According to hybrid DFT (HSE06), magnesium selenite (MgSeO₃) [Pnma, #62] has a calculated least direct gap of 6.40 eV and a calculated band gap with spin-orbit coupling of 6.24 eV.

According to r²SCAN+U, Cr4 Mn5 O12 [P1̄, #2] has a mean electron effective mass of 8.80 m_e.

According to DFT (r2SCAN), Cs3IrF7 [P4/mbm] has a nearest neighbours (Ir–F) of 1.93 Å and a nearest neighbours (Cs–F) of 2.95 Å.

According to HSE06 + spin-orbit coupling, holes in CaZn7O8 [P3m1] has a Seebeck coefficient at 900 K (doping 1e+18 per cm³) of 818 μV/K, a Seebeck coefficient at 900 K (doping 1e+19 per cm³) of 620 μV/K, a Seebeck coefficient at 900 K (doping 1e+20 per cm³) of 422 μV/K and a Seebeck coefficient at 900 K (doping 1e+21 per cm³) of 226 μV/K.